RhPdKF<sub>6</sub> (#47) by r2SCAN meta-GGA => volume of the conventional unit cell 141.0 Å³, number of formula units Z 1, volume per atom 15.67 Å³
Ge3Si5 (R3m) by DFT-LDA => volume of the conventional unit cell (hexagonal axes) 487.8 Å³, number of atoms in the cell 24
ZnIn5Ga4 (C2/m) by r2SCAN meta-GGA => volume of the conventional unit cell (20 atoms) 444.9 Å³, volume per atom 22.24 Å³
MoNa<sub>2</sub>O<sub>2</sub>S<sub>2</sub> (#15) by GGA-PBEsol => volume of the conventional unit cell 555.5 Å³, number of formula units Z 4
LiSr2FeN2 (P42/mnm) by r2SCAN meta-GGA => volume of the conventional unit cell (12 atoms) 218.3 Å³
Cd<sub>2</sub>GeSiP<sub>4</sub> (#82) by GGA-PBEsol => volume of the conventional unit cell (16 atoms) 344.9 Å³, volume per atom 21.56 Å³
FeCo<sub>3</sub>S<sub>8</sub> (#148) by r2SCAN meta-GGA => volume of the conventional unit cell (hexagonal axes, Z = 3) 553.3 Å³
Mn<sub>3</sub>Cr<sub>2</sub>V (#123) by r2SCAN meta-GGA => volume of the conventional unit cell 66.84 Å³, number of formula units Z 1, volume per atom 11.14 Å³
InBiTe2 (R-3m) by GGA-PBEsol => volume of the conventional unit cell (hexagonal axes, 12 atoms) 385.9 Å³, volume per atom 32.16 Å³
BaSr2ZnSi2O8 (P-3m1) by PET-OMat-S+D3(BJ) (machine-learned potential) => volume of the conventional unit cell 186.9 Å³, number of atoms in the cell 14, volume per atom 13.35 Å³
Li2InSb (Fm-3m) by r2SCAN+rVV10 => volume of the conventional unit cell 330.6 Å³, number of formula units Z 4
NbTaLi<sub>2</sub>O<sub>6</sub> (#148) by PET-OMat-S (machine-learned potential) => volume of the conventional unit cell (hexagonal axes) 328.6 Å³, number of formula units Z 3
HfSn2S3Se3 (Cm) by r2SCAN+rVV10 => volume of the conventional unit cell 443.6 Å³, number of formula units Z 2
Ga<sub>15</sub>MnAs<sub>15</sub>Te (#160) by r2SCAN meta-GGA => volume of the conventional unit cell (hexagonal axes) 2231 Å³, number of atoms in the cell 96
RbCo2Se2 (I4/mmm) by MS-PBEl (remark: doubtful: it relaxed to a cell whose proportions differ from the given one's by over 8%) => volume of the conventional unit cell 226.9 Å³, number of atoms in the cell 10
α-MoO<sub>3</sub> by r2SCAN meta-GGA => volume of the conventional unit cell (16 atoms) 208.0 Å³
Mg<sub>3</sub>K<sub>2</sub>CsF<sub>9</sub> (#63) by r2SCAN+rVV10 => volume of the conventional unit cell 813.6 Å³, number of atoms in the cell 60
SrBaPCl (#123) by r2SCAN meta-GGA => volume of the conventional unit cell 126.9 Å³, number of formula units Z 1
AgK<sub>2</sub>Br<sub>3</sub> (#164) by GGA-PBEsol => volume of the conventional unit cell (Z = 1) 180.4 Å³
Fe<sub>3</sub>MnN<sub>5</sub> (#156) by r2SCAN meta-GGA => volume of the conventional unit cell 90.54 Å³, number of formula units Z 1
Ti<sub>4</sub>Cs<sub>2</sub>O<sub>9</sub> (#12) by r2SCAN meta-GGA => volume of the conventional unit cell (Z = 4) 900.6 Å³
TaTi<sub>3</sub>C<sub>2</sub> (#166) by r2SCAN meta-GGA => volume of the conventional unit cell (hexagonal axes, 36 atoms) 481.3 Å³
Ni<sub>2</sub>PdTi<sub>3</sub> (#123) by PET-OMat-S (machine-learned potential) => volume of the conventional unit cell 85.57 Å³, number of atoms in the cell 6
SnO (#31) by rev-vdW-DF2 => volume of the conventional unit cell 76.17 Å³, number of formula units Z 2
BaPbS2 (Pm) by r2SCAN meta-GGA => volume of the conventional unit cell (Z = 1) 123.2 Å³
Al<sub>4</sub>NP<sub>2</sub>As (#156) by GFN1-xTB (tight binding) => volume of the conventional unit cell (16 atoms) 308.4 Å³
RhCoW<sub>2</sub> (#1) by GGA-PBEsol => volume of the conventional unit cell 163.6 Å³, number of formula units Z 3
BiAgCl<sub>4</sub> (#88) by r2SCAN+rVV10 => volume of the conventional unit cell 601.7 Å³, number of formula units Z 4
SbCl<sub>3</sub>F<sub>2</sub> (#79) by r2SCAN+rVV10 => volume of the conventional unit cell 1152 Å³, number of atoms in the cell 48
W<sub>7</sub>Ta (#115) by PET-MAD-S 1.6 (machine-learned potential) => volume of the conventional unit cell (8 atoms) 131.3 Å³
Al<sub>4</sub>Zn<sub>3</sub>La<sub>2</sub>Ag (#115) by GGA-PBEsol => volume of the conventional unit cell (Z = 1) 197.4 Å³
InRu<sub>2</sub>Ta (#225) by GGA-PBEsol => volume of the conventional unit cell 250.2 Å³, number of atoms in the cell 16, volume per atom 15.64 Å³